PbUO4 (lead uranate) in Pbcm, V_O, site 8e at 0.3 0.09 0.58 / r2SCAN with HSE06 band edges (remark: further charges may be stable) / (2+/+) charge transition level above the VBM 1.51 eV / (2+/+) charge transition level below the CBM 1.63 eV